Computed values

Formula & Symmetry & System & Theory & Largest principal value of the lattice thermal conductivity tensor at 300 K (HSE06, phonon BTE) [W/(m·K)] & κL,avg (300 K, isotopically pure, BTE, HSE06) [W/(m·K)] & 4ph share of the total scattering rate of heat-carrying phonons at 300 K (HSE06 phonon BTE) [%] & Phonon mean-free-path at a normalised accumulated thermal conductivity of 0.5 at 300 K (Peierls–Boltzmann equation, HSE06) [nm] & Lattice thermal conductivity κa at 300 K (Boltzmann transport, HSE06 hybrid functional) [W/(m·K)] & κ_lat along the b axis at 300 K from the phonon Boltzmann equation in HSE06 [W/(m·K)] & measured \\
\hline
magnesium metaborate & Pbcn & temperature: 300 & DFT-HSE06 & 12.09 & 7.01 & 12.5 & 6.4 & 3.73 & 12.09 & - \\
HgZn₂S₃ & Cc & temperature: 300 & DFT-HSE06 & 3.50 & 3.19 & 21.6 & 132.5 & 3.25 & 2.81 & - \\
B₂AsP & I-42d & temperature: 300 & DFT-HSE06 & 293.12 & 306.56 & 3.0 & 792.3 & 293.12 & 293.12 & - \\
indium monoarsenide & - & temperature: 300 & DFT-HSE06 & 27.98 & 28.04 & 18.0 & 445.9 & 27.98 & 27.98 & thermal conductivity 0.27 W/(cm K), or 27 W/(m K) (cubic, 300 K) \\